DFT results

At the r2SCAN level, IrNi₂Co₂ (C2/m, No. 12) shows a states at the Fermi level of 0.81 per eV per atom. According to PET-OMAD-S+D3(BJ) (machine-learned potential), BiSbSeTe₂ (P2/m, No. 10) (+1.5% uniaxial deformation along [010], cell otherwise fixed) has a lowest optical phonon at the zone centre (negative if imaginary) of 46.24 cm⁻¹. According to HSE06, CdHg2S3 (P3m1) has a calculated smallest direct gap of 0.851 eV. According to r2SCAN+rVV10, melt-quenched amorphous silicon-nitrogen (48 at.% Si and 52 at.% N, 2.982 g/cm3) (remark: a learned potential made the glass) has a pressure of -1.6 GPa. According to r2SCAN, RhNiMg (Imma, No. 74) has an electrons per atom (filled shells, Ni 3d) of 8.9, a band centre from the Fermi level (filled shells, Ni 3d) of -1.87 eV, an electrons per atom (filled shells, Rh 4d) of 8.6 and a band centre from the Fermi level (filled shells, Rh 4d) of -2.65 eV. At the r2SCAN level, Mo₂W₄AcN₉ (Amm2, No. 38) shows a volume of 12.4 Å³ per atom. According to HSE06 + SOC, a Ga0.8125Al0.1875N/In0.0625Al0.25Ga0.6875N heterostructure, coherently strained to (0001)-oriented Ga0.8125Al0.1875N has an electron barrier from the first layer into the second of -0.103 eV, a calculated first layer's gap of 3.60 eV and a calculated second layer's gap of 3.50 eV. According to r2SCAN, TcAg2Zn (P-31m) has a volume of 15.6 Å³ per atom. According to r2SCAN+rVV10, BiSmK₂Se₄ (P2/m, No. 10) (remark: 4f levels left out) has an energy above hull of 0.0 meV/atom, a density of 5.25 g/cm³ and a formation energy with spin-orbit coupling of -1.453 eV/atom. According to r2SCAN+rVV10, Rb2AmBr6 (C2/m) has a magnetisation of 0.19 T. At the r2SCAN + SOC level, mobile holes (h⁺) in B1 BaO shows a highest power factor over relaxation time (300 K) of 29 ×10¹⁰ W/(m K² s), a highest power factor over relaxation time (600 K) of 80 ×10¹⁰ W/(m K² s) and a highest power factor over relaxation time (900 K) of 130 ×10¹⁰ W/(m K² s). At the r2SCAN with HSE06 band edges level, Li on Zn's site in Sr3ZnPdO6 (R-3c) (remark: further charges may be stable) shows a zero phonon line (electron capture at charge 0) of 3.10 eV, a relaxation energy (electron capture at charge 0) of 0.57 eV, a mean phonon energy (electron capture at charge 0) of 59 meV, a lower bound on the Huang Rhys factor (electron capture at charge 0) of 9.6, a classical barrier to nonradiative capture (electron capture at charge 0) of 2.82 eV and an emission peak if radiative (electron capture at charge 0) of 2.53 eV.